DFT results

OsLaNaH6 in F-43m was studied in r²SCAN+rVV10+SOC, where its conventional cell volume equals 388.1 Å³ and its number of formula units Z equals 4.
C49 TiSi2 was studied in AM05, where its cell volume equals 166.5 Å³ and its number of formula units Z equals 4.
IrAg2Y3 in P-3m1 was studied in PET-OMAD-S (machine-learned potential), where its volume of the conventional unit cell (6 atoms) equals 128.6 Å³.
GaMg2NaO4 in I-42m was studied in DFT-PBEsol, where its unit cell volume (Z = 2) equals 198.1 Å³.
Al3GaAs2PSb in Pm was studied in WC, where its volume of the conventional unit cell equals 190.1 Å³ and its number of atoms in the cell equals 8.
Sc5Y2N7 in Immm was studied in MACE-MPA-0 (machine-learned potential), where its cell volume (Z = 2) equals 351.1 Å³ and its volume per atom equals 12.54 Å³.
In6P4AsSb in P3m1 was studied in DFT-PBEsol, where its unit cell volume (12 atoms) equals 327.9 Å³ and its volume per atom equals 27.32 Å³.
Pd3CoSi8 in Cmmm was studied in PET-OMat-S (machine-learned potential), where its unit cell volume (Z = 2) equals 366.8 Å³.